First-principles data

## ZnTe (space group F-43m), Zr migration by the interstitial mechanism, zinc-blende, charge +2, unpaired electrons: 2
r²SCAN results
remark: The search reached its limit of time before it had tried every likely hop, so a lower path is likelier than usual; If the spin changes on the way, to 0 unpaired electrons, the barrier in r2SCAN could be as low as 1.25 eV
migration barrier (in all three dimensions): 1.79 eV

## ZrSiO4 (space group I41/amd), S migration by the vacancy mechanism, zircon-type, on O's site, paired with a vacancy of O, charge +2
r²SCAN results
migration barrier (in all three dimensions): 2.49 eV